Task: estimate the r2SCAN+rVV10 result for CuGa2AsTe2 (space group I-4m2).
Answer: mean linear expansion coefficient α at 1000 K 8.6 10⁻⁶/K and mean linear expansion coefficient α at 1300 K 8.6 10⁻⁶/K

Task: estimate the r2SCAN meta-GGA result for α-quartz GeO2 (space group P3121).
Answer: mean linear expansion coefficient α at 100 K 3.9 10⁻⁶/K, mean linear expansion coefficient α at 200 K 6.7 10⁻⁶/K, mean linear expansion coefficient α at 300 K 8.4 10⁻⁶/K, mean linear expansion coefficient α at 400 K 9.2 10⁻⁶/K, mean linear expansion coefficient α at 500 K 9.7 10⁻⁶/K and mean linear expansion coefficient α at 700 K 10.2 10⁻⁶/K
Experiment gives GeO2 (amorphous) a linear thermal expansion coefficient of 7.7 10⁻⁶/K.

Task: estimate the r2SCAN meta-GGA result for hexagonal tantalum disilicide.
Answer: mean linear expansion coefficient α at 1000 K 8.2 10⁻⁶/K and mean linear expansion coefficient α at 1300 K 8.2 10⁻⁶/K

Task: estimate the r2SCAN meta-GGA result for M-type lutetium orthotantalate.
Answer: mean linear expansion coefficient α at 100 K 3.8 10⁻⁶/K, mean linear expansion coefficient α at 200 K 6.2 10⁻⁶/K, mean linear expansion coefficient α at 300 K 7.4 10⁻⁶/K, mean linear expansion coefficient α at 400 K 8.1 10⁻⁶/K, mean linear expansion coefficient α at 500 K 8.4 10⁻⁶/K and mean linear expansion coefficient α at 700 K 8.7 10⁻⁶/K

Q: What does r2SCAN meta-GGA give for 8H-zinc monosulfide (space group P6_3mc)?
A: The mean linear expansion coefficient α at 1000 K is 8.2 10⁻⁶/K and the mean linear expansion coefficient α at 1300 K is 8.3 10⁻⁶/K.

Task: estimate the r2SCAN+rVV10 result for In8SbAs7 (space group F-43m).
Answer: mean linear expansion coefficient α at 1000 K 5.6 10⁻⁶/K and mean linear expansion coefficient α at 1300 K 5.6 10⁻⁶/K